Calculated properties

Compound	Space group	System	Method	Remark	Result
CoGe	P$\bar{6}$2m, No. 189	-	a learned potential, harmonic, on a structure that the potential relaxed and DFT didn't	-	ratio of the lowest phonon gap's upper edge to its lower (1 if there is no gap) by a learned potential 1; zero-point energy by a learned potential 37.8 meV per atom; vibrational entropy at 298 K by a learned potential 57.4 J/(mol K)
PbV$_2$	I4/mmm, No. 139	-	PBEsol+DMFT	-	electronic heat capacity coefficient γ 7.389 mJ/(mol K²)
AlNbNi$_6$	P$\bar{6}$m2, No. 187	-	r2SCAN meta-GGA	-	energy above hull 52 meV/atom; cohesive energy 5.06 eV/atom; states at Fermi level 0.31 per eV per atom; unenhanced Sommerfeld coefficient 5.76 mJ/(mol K²); density 8.52 g/cm³
Ba$_2$Fe$_2$O$_5$	Imma, No. 74	-	a learned potential, harmonic, on a structure that the potential relaxed and DFT didn't	-	ratio of the lowest phonon gap's upper edge to its lower (1 if there is no gap) by a learned potential 1.1; zero-point energy by a learned potential 53.0 meV per atom; vibrational entropy at 298 K by a learned potential 219.6 J/(mol K)
12R-Ba$_4$O$_{12}$Ru$_3$Zr	-	-	r2SCAN meta-GGA	-	vibrational entropy (50 K) 46 J/(mol K); vibrational entropy (100 K) 142 J/(mol K); vibrational entropy (200 K) 328 J/(mol K); vibrational entropy (298 K) 476 J/(mol K); vibrational entropy (600 K) 788 J/(mol K); vibrational entropy (1000 K) 1034 J/(mol K)
RhY$_2$Zn$_3$	Cm, No. 8	-	r2SCAN meta-GGA	-	energy above hull 41 meV/atom; cohesive energy 3.58 eV/atom; states at Fermi level 0.62 per eV per atom; unenhanced Sommerfeld coefficient 8.76 mJ/(mol K²); density 6.88 g/cm³
CSc$_3$Sn	Pm$\bar{3}$m, No. 221	-	r2SCAN meta-GGA	-	mean linear thermal expansion coefficient at 300 K 8.177 10⁻⁶/K; mean Grüneisen parameter at 300 K 1.349; heat capacity at constant pressure at 300 K 110.50 J/(mol K); entropy at 298.15 K 129.00 J/(mol K)
Al$_3$CuPd	P3m1, No. 156	-	r2SCAN meta-GGA	-	energy above hull 0.0 meV/atom; cohesive energy 4.27 eV/atom; states at Fermi level 0.18 per eV per atom; unenhanced Sommerfeld coefficient 2.15 mJ/(mol K²); density 5.45 g/cm³
As$_2$Si$_2$TaV	P4mm, No. 99	+2.4% (110) biaxial strain	PBEsol+DMFT	-	electronic heat capacity coefficient γ 4.056 mJ/(mol K²)
CoMn$_5$O$_{12}$	C2/m, No. 12	-	r2SCAN+U+rVV10	-	isochoric heat capacity (50 K) 22 J/(mol K); isochoric heat capacity (100 K) 74 J/(mol K); isochoric heat capacity (200 K) 209 J/(mol K); isochoric heat capacity (298 K) 304 J/(mol K); isochoric heat capacity (600 K) 403 J/(mol K); isochoric heat capacity (1000 K) 432 J/(mol K)
PrMg	Pm-3m	-	r2SCAN meta-GGA	-	energy above hull 0.0 meV/atom; states at Fermi level 1.05 per eV per atom; unenhanced Sommerfeld coefficient 4.96 mJ/(mol K²); density 4.54 g/cm³
NbS$_8$Sn$_3$	P2/m, No. 10	ultrathin sheet, 1L nanosheet	PBEsol+DMFT	-	electronic heat capacity coefficient γ 5.30 mJ/(mol K²)
melt-quenched amorphous 12.1Na$_2$O–13.5K$_2$O–15.9BaO–4.3Al$_2$O$_3$–54.2P$_2$O$_5$ (mol%)	-	-	r2SCAN+rVV10	a learned potential made the glass	vibrational entropy at 300 K 2.30 k_B per atom; zero-point energy 91.7 meV/atom
ZnPdF6	R-3	-	r2SCAN meta-GGA	-	vibrational entropy (50 K) 12.8 J/(mol K); vibrational entropy (100 K) 48.8 J/(mol K); vibrational entropy (200 K) 123.2 J/(mol K); vibrational entropy (298 K) 183.2 J/(mol K); vibrational entropy (600 K) 308.0 J/(mol K); vibrational entropy (1000 K) 406.4 J/(mol K)
CrPdTe$_4$	C2/m, No. 12	-	r2SCAN+rVV10	-	energy above hull 23 meV/atom; cohesive energy 3.38 eV/atom; states at Fermi level 0.35 per eV per atom; unenhanced Sommerfeld coefficient 4.92 mJ/(mol K²); density 7.26 g/cm³; formation energy with spin-orbit coupling -0.345 eV/atom
HfPdSi	Pnma, No. 62	-	r2SCAN meta-GGA	-	mean linear thermal expansion coefficient at 300 K 8.157 10⁻⁶/K; mean Grüneisen parameter at 300 K 1.903; heat capacity at constant pressure at 300 K 69.00 J/(mol K); entropy at 298.15 K 89.97 J/(mol K)
Ge$_2$Hf$_6$Ni	P$\bar{6}$2m, No. 189	uniaxial strain ∥ [0001]: +0.5%	PBEsol+DMFT	-	electronic heat capacity coefficient γ 19.530 mJ/(mol K²)
AlLi$_3$N$_2$	Ia$\bar{3}$, No. 206	-	r2SCAN meta-GGA	-	isochoric heat capacity (50 K) 1.8 J/(mol K); isochoric heat capacity (100 K) 17.4 J/(mol K); isochoric heat capacity (200 K) 65.4 J/(mol K); isochoric heat capacity (298 K) 97.8 J/(mol K); isochoric heat capacity (600 K) 133.2 J/(mol K); isochoric heat capacity (1000 K) 143.4 J/(mol K)
Am$_2$N$_4$P	Pnma, No. 62	-	r2SCAN meta-GGA	-	energy above hull 0.0 meV/atom; cohesive energy 4.96 eV/atom; states at Fermi level 0.55 per eV per atom; unenhanced Sommerfeld coefficient 9.10 mJ/(mol K²); density 10.78 g/cm³; formation energy with spin-orbit coupling -1.156 eV/atom
AlCNSi	P3m1, No. 156	-	r2SCAN meta-GGA	-	isochoric heat capacity (50 K) 1.2 J/(mol K); isochoric heat capacity (100 K) 10.0 J/(mol K); isochoric heat capacity (200 K) 35.6 J/(mol K); isochoric heat capacity (298 K) 56.4 J/(mol K); isochoric heat capacity (600 K) 84.4 J/(mol K); isochoric heat capacity (1000 K) 93.6 J/(mol K)
HgV2Se4	C2/m	-	r2SCAN+rVV10	-	energy above hull 135 meV/atom; cohesive energy 3.72 eV/atom; states at Fermi level 0.31 per eV per atom; unenhanced Sommerfeld coefficient 5.04 mJ/(mol K²); density 5.85 g/cm³; formation energy with spin-orbit coupling -0.649 eV/atom
MoW$_3$	Immm, No. 71	-	PBEsol+DMFT	-	electronic heat capacity coefficient γ 4.580 mJ/(mol K²)
HfNi$_2$Zn	Fm$\bar{3}$m, No. 225	-	r2SCAN meta-GGA	-	energy above hull 18 meV/atom; cohesive energy 4.70 eV/atom; states at Fermi level 0.58 per eV per atom; unenhanced Sommerfeld coefficient 5.44 mJ/(mol K²); density 11.06 g/cm³; formation energy with spin-orbit coupling -0.422 eV/atom
CoIn$_5$	I4/mcm, No. 140	-	r2SCAN meta-GGA	-	cohesive energy 2.74 eV/atom; states at Fermi level 0.48 per eV per atom; unenhanced Sommerfeld coefficient 6.78 mJ/(mol K²); density 7.92 g/cm³